Formula; Space group; Functional; Remark; Magnetic moment [μB per formula unit]
MoReS₄ (molybdenum rhenium sulfide); P6̄m2; vdW-DF-cx; -; 0.36
ThNiSi (thorium nickel silicide); P6₃/mmc; r2SCAN; -; 0.00
Pb31VSe32; Pm-3m; r2SCAN+rVV10; the magnetic order is undecided; 3.00
UV2O6; P-31m; r2SCAN+rVV10; -; 4.00